DFT results

Formula, Symmetry, Method, Remark, Result
Pd3Se4, R-3m, r²SCAN+rVV10, -, "unit cell volume (hexagonal axes, Z = 3) 409.9 Å³"
Cs2CoPdF6, Fm-3m, r²SCAN+U, -, unit cell volume 635.6 Å³; number of formula units Z 4; volume per atom 15.89 Å³
AlAs4GaIn2, "Pm, monoclinic", MACE-MPA-0 (machine-learned potential), -, unit cell volume 212.5 Å³; number of formula units Z 1; volume per atom 26.57 Å³
InPdTiZn, "F-43m, cubic", BEEF-vdW, -, unit cell volume 274.0 Å³; number of formula units Z 4
monazite neodymium phosphate, -, r2SCAN meta-GGA, -, unit cell volume (Z = 4) 294.2 Å³
Cu2GeMgSe4, "I-42m, tetragonal", r²SCAN+rVV10, -, unit cell volume 357.1 Å³; number of formula units Z 2
GaNb4ScSi3, "P21, monoclinic", r2SCAN meta-GGA, -, unit cell volume 297.2 Å³; number of atoms in the cell 18
Ge, I41/amd, MACE-MPA-0 (machine-learned potential), -, unit cell volume 93.53 Å³; number of atoms in the cell 4
As3Ba2PSb2, "P1, triclinic", DFT (PBEsol), -, unit cell volume 224.7 Å³; number of formula units Z 1; volume per atom 28.09 Å³
As2Cs3Lu, "Immm, orthorhombic", r²SCAN+rVV10, -, unit cell volume (Z = 4) 1194 Å³
MnNpSe4, "P2/m, monoclinic", r²SCAN+rVV10, -, unit cell volume 151.7 Å³; number of atoms in the cell 6; volume per atom 25.28 Å³
Zn4S3Te, R3m, PET-OMAD-S (machine-learned potential), -, unit cell volume (hexagonal axes) 510.1 Å³; number of formula units Z 3
AsCuLa2S5, "Ima2, orthorhombic", r2SCAN meta-GGA, -, unit cell volume (Z = 4) 764.9 Å³; volume per atom 21.25 Å³
Sr4WSnO8, P4/mmm, MACE-MPA-0 (machine-learned potential), -, unit cell volume 210.8 Å³; number of atoms in the cell 14
Ge2HfO8Zr, "Pmmm, orthorhombic", r²SCAN+rVV10, -, unit cell volume 133.1 Å³; number of atoms in the cell 12; volume per atom 11.09 Å³
Na4Bi3InS8, R-3m, r2SCAN meta-GGA, -, "unit cell volume (hexagonal axes, Z = 3) 1115 Å³"
WB4 (tungsten tetraboride), "P63/mmc, hexagonal", r2SCAN meta-GGA, -, unit cell volume 82.60 Å³; number of atoms in the cell 10; volume per atom 8.260 Å³
IrPt2Te6, "P-31m, trigonal", r²SCAN+rVV10, -, unit cell volume (9 atoms) 222.2 Å³
Ba5CdIrPb, "Fmmm, orthorhombic", r2SCAN meta-GGA, -, unit cell volume (64 atoms) 2563 Å³
Mg4Sb2O9, P-3c1, r²SCAN+rVV10, -, unit cell volume 320.4 Å³; number of formula units Z 2
RhTi4, "I4/m, tetragonal", DFT (PBE), -, unit cell volume (Z = 2) 161.4 Å³; volume per atom 16.14 Å³
HfTiO4, R-3m, PET-OMat-S (machine-learned potential), -, "unit cell volume (hexagonal axes, 18 atoms) 183.0 Å³; volume per atom 10.17 Å³"
CuF6Te, "Fm-3m, cubic", optB88-vdW, -, unit cell volume 558.6 Å³; number of atoms in the cell 32
MoPt3, "I4/mmm, tetragonal", SCAN+rVV10, -, unit cell volume 117.3 Å³; number of formula units Z 2
NbO (niobium monoxide), "Pm-3m, cubic", DFT (PBEsol), -, unit cell volume 73.60 Å³; number of atoms in the cell 6
O2STeZr2, "P21, monoclinic", r2SCAN meta-GGA, -, unit cell volume 206.4 Å³; number of atoms in the cell 12
GaPaS4, "I41/amd, tetragonal", r2SCAN meta-GGA, -, unit cell volume (24 atoms) 577.7 Å³
NiPdPt2Si4, "Pm, monoclinic", r2SCAN meta-GGA, -, unit cell volume (Z = 1) 114.0 Å³; volume per atom 14.25 Å³
SSe2Sn6Te3, "C2/m, monoclinic", r2SCAN meta-GGA, -, unit cell volume 700.3 Å³; number of formula units Z 2
AlN (aluminum nitride), "P-6m2, hexagonal", DFT-LDA, doubtful: it relaxed to a cell whose proportions differ from the given one's by over 8%, unit cell volume 44.34 Å³; number of atoms in the cell 4
Nb2S8TiV, "P-3m1, trigonal", r²SCAN+D3(BJ), -, unit cell volume 225.2 Å³; number of formula units Z 1
AlO12Sc7, "R-3, rhombohedral", HSE06 hybrid DFT, -, unit cell volume (hexagonal axes) 683.4 Å³; number of formula units Z 3